DFT results

Compound & Symmetry & Theory & Result \\
\hline
TiMoSe4 & P-6m2 & rev-vdW-DF2 & unit cell volume 127.0 Å³; number of atoms in the cell 6 \\
MoSi$_{3}$ & P2$_{1}$/m & r2SCAN & unit cell volume 1203 Å³; number of atoms in the cell 80 \\
HfTaSi & P4/nmm & LDA & unit cell volume (Z = 2) 102.0 Å³ \\
SiTi$_{3}$ & Fm$\bar{3}$m & MACE-MPA-0 (machine-learned potential) & cell volume 241.4 Å³; number of formula units Z 4 \\
Sc$_{2}$Si$_{2}$W & P4/mbm & r2SCAN & conventional cell volume 170.5 Å³; number of formula units Z 2 \\
LaPt2Sn2 & Pmmn & r2SCAN & unit cell volume 232.6 Å³; number of formula units Z 2 \\
SrAuAs & P63/mmc & AM05 & unit-cell volume 145.4 Å³; number of atoms in the cell 6; volume per atom 24.24 Å³ \\
La2S2Te & Immm & PET-OMAD-S (machine-learned potential) & conventional cell volume 352.8 Å³; number of atoms in the cell 10 \\
NaAl11O17 & P63/mmc & HSE06 & unit-cell volume (58 atoms) 610.7 Å³; volume per atom 10.53 Å³ \\
BaO$_{6}$PbZr$_{2}$ & Amm2 & MACE-MPA-0 (machine-learned potential) & conventional cell volume 306.8 Å³; number of atoms in the cell 20 \\
Ag$_{10}$Pt$_{5}$Sn & R$\bar{3}$m & r2SCAN & unit cell volume (hexagonal axes, Z = 3) 801.1 Å³; volume per atom 16.69 Å³ \\
CeRu2P2 & I4/mmm & r2SCAN & volume of the conventional unit cell (10 atoms) 161.5 Å³ \\
Co$_{4}$GeSn & Pmc2$_{1}$ & PET-OMat-S (machine-learned potential) & volume of the unit cell 152.6 Å³; number of formula units Z 2 \\
rhombohedral perovskite AlBiO$_{3}$ & - & MACE-MPA-0 (machine-learned potential) & cell volume (hexagonal axes, Z = 6) 348.5 Å³ \\
CdMnSe2 & Cm & PET-OMat-S (machine-learned potential) & unit-cell volume 222.3 Å³; number of formula units Z 2; volume per atom 27.78 Å³ \\
ullmannite-type NiSbSe & - & r2SCAN & unit-cell volume 227.2 Å³; number of formula units Z 4 \\
Pd$_{3}$Si & Pnma & PBE & cell volume (Z = 4) 237.6 Å³ \\
As$_{2}$Rh$_{2}$Sr & I4/mmm & PBEsol & cell volume 192.7 Å³; number of formula units Z 2; volume per atom 19.27 Å³ \\
Ba$_{3}$STe$_{2}$ & P$\bar{3}$m1 & PBEsol & conventional cell volume (Z = 1) 229.8 Å³; volume per atom 38.31 Å³ \\
Ta4CoGe & I422 & r2SCAN & unit cell volume 192.4 Å³; number of formula units Z 2 \\
Ga$_{2}$GeZr & I4/mmm & PET-OMAD-S (machine-learned potential) & unit cell volume (8 atoms) 135.7 Å³ \\
MnRhZr2Te2 & P-4m2 & r2SCAN+rVV10 & unit-cell volume (6 atoms) 118.3 Å³ \\
wurtzite boron phosphide & - & r2SCAN+rVV10 & unit cell volume (Z = 2) 46.52 Å³; volume per atom 11.63 Å³ \\
MoNb & Pm$\bar{3}$m & MACE-MPA-0 (machine-learned potential) & conventional cell volume (Z = 1) 33.80 Å³; volume per atom 16.90 Å³ \\
Ba$_{5}$Bi$_{2}$Sn & Pnma & r2SCAN+rVV10 & unit cell volume 1403 Å³; number of formula units Z 4 \\
CuIrNi & I4mm & LDA & volume of the conventional unit cell 70.43 Å³; number of formula units Z 2 \\
TaNb2Mo8 & C2/m & PET-OMat-S (machine-learned potential) & cell volume 360.7 Å³; number of atoms in the cell 22; volume per atom 16.40 Å³ \\
N$_{4}$ScZr$_{3}$ & Pm$\bar{3}$m & PBEsol & unit cell volume (8 atoms) 92.98 Å³ \\
BeH$_{3}$Na & P2$_{1}$/c & r2SCAN & unit cell volume (20 atoms) 214.6 Å³; volume per atom 10.73 Å³ \\
MgCd3Ge2O8 & R-3m & PET-OMat-S+D3(BJ) (machine-learned potential) & cell volume V (hexagonal axes) 512.3 Å³; number of formula units Z 3 \\
CsF$_{6}$LaRb$_{2}$ & C2/m & HSE06 & volume of the unit cell (Z = 2) 497.1 Å³; volume per atom 24.85 Å³ \\
Br$_{6}$Rb$_{3}$Zn & Cmc2$_{1}$ & r2SCAN+rVV10 & cell volume 1561 Å³; number of atoms in the cell 40 \\